First-principles data

We ran PBEsol+DMFT on NbRh<sub>2</sub>Zn (Fm-3m) and found that its largest lasting moment of a d shell in the paramagnet is 0.108 μB, its largest instantaneous moment of a d shell is 1.699 μB and its mass enhancement of the quasiparticles is 1.140. We ran PBEsol+DMFT on the (11-20) surface of Co3Zn (R-3m) (5.0 Å film) and found that its largest lasting moment of a d shell in the paramagnet is 1.263 μB, its largest instantaneous moment of a d shell is 1.748 μB and its mass enhancement of the quasiparticles is 2.813. We ran PBEsol+DMFT on SrPd<sub>2</sub>SnP (I4mm) and found that its largest lasting moment of a d shell in the paramagnet is 0.013 μB, its largest instantaneous moment of a d shell is 0.679 μB and its mass enhancement of the quasiparticles is 1.012. We ran PBEsol+DMFT on FeCo2Pt2Pd3 (I4mm) (1 + 1 superlattice) and found that its largest lasting moment of a d shell in the paramagnet is 2.785 μB and its largest instantaneous moment of a d shell is 2.946 μB. We ran PBEsol+DMFT on Sn<sub>4</sub>TiS<sub>4</sub>Se<sub>6</sub> (P3m1) (P = 4 GPa) and found that its largest lasting moment of a d shell in the paramagnet is 0.051 μB and its largest instantaneous moment of a d shell is 1.439 μB. When a neutral Zr vacancy (13-fold site) in Zr6CoSn2 (P-62m) (27-atom cell) is calculated with PBEsol+DMFT, the largest lasting moment of a d shell in the paramagnet is 0.105 μB and the largest instantaneous moment of a d shell is 1.450 μB. We ran PBEsol+DMFT on Pt<sub>2</sub>PdFe<sub>9</sub> (P4/mmm) and found that its largest lasting moment of a d shell in the paramagnet is 2.126 μB and its largest instantaneous moment of a d shell is 2.551 μB. We ran PBEsol+DMFT on PbNiO3 (Pm-3m) and found that its largest lasting moment of a d shell in the paramagnet is 0.266 μB, its largest instantaneous moment of a d shell is 1.293 μB and its mass enhancement of the quasiparticles is 1.291. When LaYCu<sub>4</sub>O<sub>8</sub> (I-4) is calculated with PBEsol+DMFT, the largest lasting moment of a d shell in the paramagnet is 0.314 μB, the largest instantaneous moment of a d shell is 0.864 μB and the mass enhancement of the quasiparticles is 2.094. When rhombohedral bismuth iron oxide (+1.8% shear deformation between [0001] and [11-20]) is calculated with PBEsol+DMFT, the largest lasting moment of a d shell in the paramagnet is 4.687 μB and the largest instantaneous moment of a d shell is 4.715 μB. When MnP-type vanadium(II) sulfide ((001) in-plane biaxial strain of -1%) is calculated with PBEsol+DMFT, the largest lasting moment of a d shell in the paramagnet is 0.355 μB, the largest instantaneous moment of a d shell is 1.870 μB and the mass enhancement of the quasiparticles is 1.443. We ran PBEsol+DMFT on TiWSi<sub>2</sub>C<sub>4</sub> (P3m1) and found that its largest lasting moment of a d shell in the paramagnet is 0.081 μB, its largest instantaneous moment of a d shell is 1.478 μB and its mass enhancement of the quasiparticles is 1.038. When FePt<sub>2</sub>Co<sub>6</sub> (C2/m) is calculated with PBEsol+DMFT, the largest lasting moment of a d shell in the paramagnet is 2.130 μB and the largest instantaneous moment of a d shell is 2.560 μB. When a ZrCoC(10-10) slab (P-62m) (10.3 Å thick film) is calculated with PBEsol+DMFT, the largest lasting moment of a d shell in the paramagnet is 0.560 μB, the largest instantaneous moment of a d shell is 1.548 μB and the mass enhancement of the quasiparticles is 1.611. We ran PBEsol+DMFT on Ti8CoPd3 (P4/mmm) (+2% biaxial strain in the (110) plane) and found that its largest lasting moment of a d shell in the paramagnet is 0.356 μB, its largest instantaneous moment of a d shell is 1.667 μB and its mass enhancement of the quasiparticles is 1.269. We ran PBEsol+DMFT on Y<sub>3</sub>Rh<sub>2</sub>AuIn<sub>3</sub> (P-62m) and found that its largest lasting moment of a d shell in the paramagnet is 0.033 μB, its largest instantaneous moment of a d shell is 1.169 μB and its mass enhancement of the quasiparticles is 1.026. When YCoSi2 (Cmcm) (on the lattice of LaCoSi2) is calculated with PBEsol+DMFT, the largest lasting moment of a d shell in the paramagnet is 0.333 μB, the largest instantaneous moment of a d shell is 1.395 μB and the mass enhancement of the quasiparticles is 1.511. When an In<sub>Co</sub> center in Heusler MnCo<sub>2</sub>Si (Fm-3m) (In doping level: 12.5%) is calculated with PBEsol+DMFT, the largest lasting moment of a d shell in the paramagnet is 3.275 μB and the largest instantaneous moment of a d shell is 3.473 μB. When Pt<sub>3</sub>Ir<sub>2</sub>Co<sub>5</sub> (P3m1) is calculated with PBEsol+DMFT, the largest lasting moment of a d shell in the paramagnet is 1.209 μB, the largest instantaneous moment of a d shell is 1.766 μB and the mass enhancement of the quasiparticles is 2.375. When NaFeSe2 (I-4m2) is calculated with PBEsol+DMFT (remark: not the ground state), the largest lasting moment of a d shell in the paramagnet is 1.889 μB, the largest instantaneous moment of a d shell is 2.444 μB and the mass enhancement of the quasiparticles is 3.455. We ran PBEsol+DMFT on BaRhCoSb<sub>2</sub> (I-4m2) and found that its largest lasting moment of a d shell in the paramagnet is 0.891 μB, its largest instantaneous moment of a d shell is 1.572 μB and its mass enhancement of the quasiparticles is 2.059. We ran PBEsol+DMFT on Ni<sub>3</sub>Sb (I4/mmm) and found that its largest lasting moment of a d shell in the paramagnet is 0.095 μB, its largest instantaneous moment of a d shell is 0.966 μB and its mass enhancement of the quasiparticles is 1.467. We ran PBEsol+DMFT on a Hf<sub>Ta</sub> center in TaCo<sub>2</sub> (Fd-3m) (1/8 substitution) and found that its largest lasting moment of a d shell in the paramagnet is 0.241 μB and its largest instantaneous moment of a d shell is 1.476 μB. We ran PBEsol+DMFT on WIr<sub>2</sub>Ni (P4/mmm) and found that its largest lasting moment of a d shell in the paramagnet is 0.112 μB, its largest instantaneous moment of a d shell is 1.051 μB and its mass enhancement of the quasiparticles is 1.131.